First-principles data

Hg₅Na₁₃ (space group I4/m, no. 87); DFT (PBE); unit cell volume (36 atoms) 1076 Å³
ZrPbF₆ (space group Cmcm, no. 63); DFT (PBE); unit cell volume (32 atoms) 835.2 Å³; volume per atom 26.10 Å³
chalcopyrite AgAlSe2 (space group I-42d); DFT (PBEsol); unit cell volume 385.2 Å³; number of formula units Z 4
ZnCuNiTi (space group F4̄3m, no. 216); DFT (PBEsol); unit cell volume (Z = 4) 200.1 Å³
YSm₅N₄ (space group R3̄m, no. 166); DFT (r2SCAN); unit cell volume (hexagonal axes, Z = 3) 600.3 Å³
Nb₈CuLi₃O₂₂ (space group P1, no. 1); r2SCANh; unit cell volume (Z = 1) 412.4 Å³
ZnSn₂CuO₄ (space group P4mm, no. 99); PBE+D3(BJ); unit cell volume 115.7 Å³; number of atoms in the cell 8; volume per atom 14.47 Å³
AlGa₂As₃ (space group I4̄m2, no. 119); RPBE; unit cell volume (Z = 2) 293.8 Å³; volume per atom 24.48 Å³